First-principles data

formula & space group & case & theory & remark & result \\
\hline
FeTcF7 & C2221 & - & r²SCAN+U+rVV10 & - & density 4.36 g/cm³ \\
amorphous Nb$_{0.78}$Si$_{0.15}$Ti$_{0.07}$O$_{2.39}$ & - & - & r²SCAN+rVV10 & a learned potential made the glass; the cells have voids & density 3.72 g/cm³ \\
amorphous Si$_{0.4}$Te$_{0.38}$Sb$_{0.22}$ & - & - & r²SCAN+rVV10 & a learned potential made the glass & density 4.598 g/cm³; Young's modulus 29.474 GPa; mean coordination 3.047; mean bond length 2.582 Å; formation energy 0.088 eV/atom \\
La$_{7}$B & Cmcm & - & r2SCAN & - & density 6.07 g/cm³; cohesive energy 4.27 eV/atom; states at Fermi level 0.93 per eV per atom \\
amorphous Te$_{0.59}$Ge$_{0.28}$Sb$_{0.07}$Si$_{0.06}$ & - & - & r²SCAN+rVV10 & a learned potential made the glass & density 5.336 g/cm³; Young's modulus 22.942 GPa; mean coordination 2.794; mean bond length 2.717 Å; formation energy 0.039 eV/atom \\
BaSnPbO3 & Cc & - & r2SCAN & - & density 6.563 g/cm³; mean distance to the nearest neighbour 2.173 Å; lattice constant a 5.805 Å; lattice constant b 10.96 Å; lattice constant c 8.137 Å; β of the conventional cell 90.62 ° \\
amorphous In$_{0.58}$Ge$_{0.23}$Mg$_{0.19}$O$_{1.52}$ & - & - & r²SCAN+rVV10 & a learned potential made the glass & density 5.76 g/cm³ \\
alpha-K$_{2}$AgF$_{4}$ & - & - & r2SCAN & - & density 3.54 g/cm³ \\
RbLuS$_{2}$ & P6$_{3}$/mmc & - & PBEsol & - & density 5.331 g/cm³; mean distance to the nearest neighbour 2.831 Å; lattice constant a 3.933 Å; lattice constant c 15.10 Å; mean distance from the Lu site to its 6 nearest neighbours 2.690 Å \\
Ba2LaTi3H3O6 & P63/mmc & no spin & r2SCAN & - & density 5.63 g/cm³; cohesive energy 5.53 eV/atom; states at Fermi level 0.505 per eV per atom \\
amorphous Te$_{0.51}$As$_{0.27}$Ge$_{0.22}$ & - & - & r²SCAN+rVV10 & a learned potential made the glass & density 5.319 g/cm³; Young's modulus 23.809 GPa; mean coordination 2.737; mean bond length 2.615 Å; formation energy 0.077 eV/atom \\
Sm$_{2}$CuS & Cmcm & - & r²SCAN+rVV10 & - & density 7.20 g/cm³; energy above competing phases 9 meV/atom; states at Fermi level 0.49 per eV per atom \\
SrLa$_{2}$O$_{4}$ & Fd$\bar{3}$m & - & r²SCAN+rVV10 & - & density 5.24 g/cm³; energy above competing phases 98 meV/atom; cohesive energy 6.56 eV/atom \\
Hf$_{3}$SnO$_{2}$(AsO$_{4}$)$_{4}$ & Cm & - & r2SCAN & - & density 5.72 g/cm³; energy above competing phases 17 meV/atom; cohesive energy 5.49 eV/atom \\
CdGaSbTe & R3m & - & r2SCAN & - & density 5.62 g/cm³; energy above competing phases 44 meV/atom; cohesive energy 2.54 eV/atom \\
Ti$_{4}$ZnAl$_{11}$ & P4mm & - & r2SCAN & - & density 3.71 g/cm³; energy above competing phases 15 meV/atom; cohesive energy 4.15 eV/atom; states at Fermi level 0.30 per eV per atom \\
Ti2CoAl3 & R-3m & - & r2SCAN & - & density 4.42 g/cm³; energy above competing phases 74 meV/atom; cohesive energy 4.58 eV/atom; states at Fermi level 0.71 per eV per atom \\
ZrSe4 & P21/m & - & r²SCAN+rVV10 & - & density 5.14 g/cm³; energy above competing phases 82 meV/atom; cohesive energy 4.27 eV/atom; states at Fermi level 0.12 per eV per atom \\
La$_{2}$SiO$_{4}$ & P1 & - & r2SCAN & - & density 5.35 g/cm³; energy above competing phases 59 meV/atom; cohesive energy 6.75 eV/atom \\
AgRuTaO5 & Pc & - & r2SCAN & - & density 8.20 g/cm³; energy above competing phases 45 meV/atom; cohesive energy 5.71 eV/atom; states at Fermi level 0.08 per eV per atom \\
amorphous Te$_{0.56}$S$_{0.31}$As$_{0.13}$ & - & - & r²SCAN+rVV10 & a learned potential made the glass & density 4.75 g/cm³ \\
amorphous Ta$_{0.31}$Hf$_{0.28}$Ti$_{0.21}$Ge$_{0.2}$O$_{2.16}$ & - & - & r²SCAN+rVV10 & a learned potential made the glass & density 6.60 g/cm³ \\
Ca$_{7}$AgNb$_{8}$F$_{48}$ & P$\bar{1}$ & - & r2SCAN & - & density 2.82 g/cm³; energy above competing phases 51 meV/atom; cohesive energy 5.26 eV/atom; states at Fermi level 0.33 per eV per atom \\
NbNi$_{2}$As$_{3}$ & Pnma & - & r²SCAN+rVV10 & - & density 7.99 g/cm³; energy above competing phases 41 meV/atom; cohesive energy 4.74 eV/atom; states at Fermi level 0.33 per eV per atom \\
amorphous Se$_{0.47}$S$_{0.22}$Ge$_{0.19}$Te$_{0.12}$ & - & - & r²SCAN+rVV10 & a learned potential made the glass & density 3.99 g/cm³ \\
CaRu4B4 & P42/n & - & PBEsol & - & density 7.41 g/cm³; energy above competing phases 17 meV/atom; states at Fermi level 0.87 per eV per atom \\
amorphous Co$_{0.51}$B$_{0.32}$Fe$_{0.17}$ & - & - & r2SCAN & a learned potential made the glass & density 7.77 g/cm³ \\
CaAl$_{2}$C$_{2}$ & P$\bar{3}$m1 & - & r2SCAN & - & density 3.02 g/cm³; energy above competing phases -87 meV/atom; cohesive energy 5.25 eV/atom \\
amorphous Si$_{0.5}$Ba$_{0.39}$La$_{0.11}$O$_{1.55}$ & - & - & r²SCAN+rVV10 & a learned potential made the glass & density 4.341 g/cm³; Young's modulus 54.216 GPa; mean coordination of the cations 5.771; mean bond length 2.355 Å; formation energy -3.254 eV/atom \\
Mg3Ni3MnO8 & R-3m & - & r²SCAN+U & - & density 4.92 g/cm³; energy above competing phases 7 meV/atom \\
NiPdO$_{3}$ & P2$_{1}$/c & - & r²SCAN+U & - & density 7.13 g/cm³ \\
CdHg3F8 & Pm & - & r2SCAN & - & density 9.419 g/cm³; mean distance to the nearest neighbour 2.313 Å; lattice constant a 5.944 Å; lattice constant b 3.631 Å; lattice constant c 7.075 Å; β of the conventional cell 90.10 ° \\